Simulation summary

Calculations on LiCu3HfSe4 in P-43m with HSE yield a unit cell volume (Z = 1) of 200.0 Å³.

Calculations on trigonal In3Ga2AlN6 in P3m1 with r²SCAN yield a unit cell volume (Z = 1) of 159.4 Å³.

With GGA-PBE, we obtain for orthorhombic HfSnS4 in Imma a unit cell volume of 578.5 Å³ and a number of atoms in the cell of 24.

Calculations on tetragonal SrCuSb2 in P4/nmm with GGA-PBEsol yield a unit cell volume of 201.5 Å³ and a number of atoms in the cell of 8.